DFT results

compound	symmetry	system	functional	electron effective mass m* [m₀]
rhombohedral DyOF	-	-	r2SCAN	1.30
α-CF4	C2/c	at 2 GPa	PBEsol+D3(BJ)	1.38
Th2Np2N7	Fd-3m	-	r2SCAN	11.00
CeHBrCl	P63mc	-	r2SCAN+rVV10	35.00